First-principles data

WAlO4 (space group Cmmm), +2% biaxial strain in the (001) plane, other dimensions held by DFT-HSE06 → density of electronic states g(E) within roughly 0.2 eV on either side of the Fermi level 0.058 states/eV per atom, ΔE vs. the undeformed cell 14.84 meV/atom, average in-plane normal stress (+ tensile, − compressive) 11.50 GPa
Fe3PtPd4 (space group Pmmm), on the lattice of Fe3PtNi4 by AM05 → density of electronic states g(E) within roughly 0.2 eV on either side of the Fermi level 0.804 states/eV per atom, spin polarisation of the electronic states near the Fermi level -35.89 %, largest local spin magnetic moment μ_spin 2.825 μ_B
ScNiAl2 (space group Cmcm), (001) surface plane, 16.6 Å film by DFT-PBEsol → density of electronic states g(E) within roughly 0.2 eV on either side of the Fermi level 0.559 states/eV per atom
MgLuCu2 (space group Fm-3m) by TM → density of electronic states g(E) within roughly 0.2 eV on either side of the Fermi level 0.671 states/eV per atom, mean Fermi speed 5.354 10⁵ m/s
Au2AgIn2Sn (space group P-4m2), -0.75% biaxial strain in the (001) plane by r²SCAN+SOC → density of electronic states g(E) within roughly 0.2 eV on either side of the Fermi level 0.346 states/eV per atom, average in-plane normal stress (+ tensile, − compressive) -0.320 GPa
NbW2MoC4 (space group Cmm2) by mBEEF → density of electronic states g(E) within roughly 0.2 eV on either side of the Fermi level 0.364 states/eV per atom
hexagonal WC, -3% uniaxial strain along [11-20] by DFT-PBEsol → density of electronic states g(E) within roughly 0.2 eV on either side of the Fermi level 0.138 states/eV per atom, ΔE vs. the undeformed cell 19.73 meV/atom, σ (uniaxial, tension positive) -21.41 GPa
LuPd4In (space group F-43m) by DFT-HSE06 → density of electronic states g(E) within roughly 0.2 eV on either side of the Fermi level 0.389 states/eV per atom, isotropic shear modulus μ (Hill approximation) 38.36 GPa, polycrystalline Young's modulus (Hill) 104.9 GPa, elastic constant C11 170.7 GPa, elastic constant C12 112.3 GPa, elastic constant C44 46.02 GPa